DFT results

* Li2Ti4Os2Rh3 (I4/mmm, No. 139): r2SCAN+rVV10 V/N 14.4 A^3/atom
* ordered K0.5Li0.5 (Pm-3m, No. 221): PBEsol V/N 44.5 A^3/atom
* dolomite CaMgC2O6, at 9 GPa: PBEsol electron band mass 2.06 mₑ
* BS (R-3m, No. 166): PBE heat of formation -0.41 eV/atom
* Li3Sn (Fm-3m), wavelength: 800, thickness: 10: PBEsol, from the optical spectrum Drude plasma frequency 5.84 eV
* Cs2Ta3SnSb4 (R-3m): r2SCAN+rVV10 E_hull (compound itself excluded from the hull) -27 meV/atom, N(EF) 0.20 per eV per atom
* B6O (R-3m), -2% biaxial strain in the (0001) plane: PBEsol electron band mass 0.33 mₑ
* TiTaNbC3 (I4mm, No. 107): PBEsol resistivity–mean free path product in the basal plane 8.863 10⁻¹⁶ Ω m², bulk resistivity × MFP, c direction 8.537 10⁻¹⁶ Ω m², νH 0.210, polycrystalline P-wave velocity 8.101 km s⁻¹, polycrystalline shear wave velocity 4.906 km s⁻¹, Debye temperature from elastic wave velocities 733.6 K
* Sr2LaTe3 (I4/mmm, No. 139): r2SCAN ρ_calc 5.34 g/cm3, E_hull (compound itself excluded from the hull) 32 meV/atom, cohesive energy per atom 4.33 eV/atom, N(EF) 0.34 per eV per atom
* MgCr2VO6 (R3, No. 146): PBE ρ_calc 4.62 g/cm3, cohesive energy per atom 5.59 eV/atom, N(EF) 0.48 per eV per atom
* LiNbO2 (P63/mmc), at 4 GPa: r2SCAN theoretical band-gap energy 1.84 eV
* ordered ZnS0.5Se0.5 (P-4m2, No. 115): r2SCANh theoretical direct band gap 2.894 eV
* SrCd3 (P6_3/mmc, No. 194): r2SCAN net magnetic moment μ 0.00 μB/atom
* ScAlNAs (P3m1, No. 156): MACE-MPA-0 (machine-learned potential) (remark: without LO-TO splitting) ω_max(Γ) 583 cm-1
* KNaCuAs (Amm2, No. 38): HSE06 theoretical band-gap energy 1.21 eV
* Hf2Ni21Be6 (Fm-3m, No. 225): r2SCAN (remark: the magnetic order is undecided) maximum atomic magnetic moment μ_max 0.58 μB, magnetization 0.12 T, modulus of the electron spin polarization P(EF) 57 %
* GeSb2SeTe3 (R3m, No. 160), free-standing 2D crystal, 2-layer: optB88-vdW cleavage energy Ecl 0.50 J/m^2
* ScNiSn (P-62m, No. 189): r2SCAN net magnetic moment μ 0.00 μB/atom
* La2Cu2Cd (P4/mbm, No. 127): r2SCAN ρ_calc 7.11 g/cm3, E_hull (compound itself excluded from the hull) 13 meV/atom, cohesive energy per atom 3.60 eV/atom, N(EF) 0.87 per eV per atom
* LiI (Fm-3m, No. 225), uniaxial strain ∥ [001]: -1%: MACE-MPA-0 (machine-learned potential) lowest ω_opt(Γ) (< 0 if imaginary) 75.93 cm-1
* BeZnS2 (R3m, No. 160), uniaxial strain ∥ [0001]: +0.5%: PBEsol lowest ω_opt(Γ) (< 0 if imaginary) 110.6 cm-1, lattice thermal conductivity (κxx + κyy + κzz)/3 at 300 K 27.20 W/(m K), phonon thermal conductivity κph in the plane normal to c at 300 K 29.29 W/(m K), lattice thermal conductivity in the c direction at 300 K 23.02 W/(m K), mean κ_lat of the monoisotopic crystal at T = 300 K 29.46 W/(m K)
* RhAsTe (P213): r2SCAN+rVV10 net magnetic moment μ 0.00 μB/atom
* ReGaSi (P4/nmm, No. 129): r2SCAN bulk modulus K 221 GPa
* calcite-type CdCO3: PBEsol electron band mass 0.58 mₑ
* GeSiH6 (R3m): r2SCAN+D4 ρ_calc 1.68 g/cm3, E_hull (compound itself excluded from the hull) 68 meV/atom
* ZnIn2Se4 (I-4): r2SCAN+rVV10 Fröhlich coupling constant for electrons 0.42, Fröhlich polaron binding energy for electrons 10.6 meV, Fröhlich hole–LO-phonon coupling constant α 0.85, large hole polaron binding energy 21.9 meV, mode-averaged longitudinal polar-optical phonon energy 25 meV, static dielectric constant ε0 in the Fröhlich polaron model 10.2
* B2 RuSi, (110) surface, 16.6 Å thick: PBE avg. NN distance rNN 2.498 Å, z_max − z_min of the slab's atomic positions 14.62 Å, separation of the closest pair of atoms 2.434 Å
* Pb(PF6)2 (P-4m2, No. 115): at 1064 nm, r2SCAN carried to HSE06's gap by Miller's rule largest nonlinear optical coefficient d at 1064 nm with all waves polarised in the same direction 0.90 pm/V, powder d_eff (λ = 1064 nm) 0.66 pm/V, phase-matched second-harmonic figure of merit d_eff²/n³ at a fundamental wavelength of 1064 nm 0.13 pm²/V², maximum phase-matched d_eff at 1064 nm 0.60 pm/V
* Lu3(BO3)(CO3)3 (R-3c, No. 167): r2SCAN, of the electrons alone, at long wavelengths refractive index n 1.697, birefringence magnitude 0.126
* LiNiF2 (I4_1/amd, No. 141): r2SCAN+U ρ_calc 4.28 g/cm3, E_hull (compound itself excluded from the hull) 433 meV/atom
* Cs2NaGaBr6 (Fm-3m): r2SCAN net magnetic moment μ 0.00 μB/atom
* Co2O2(SO4)·3H2O (C2/c, No. 15): r2SCAN+rVV10 heat of formation -1.20 eV/atom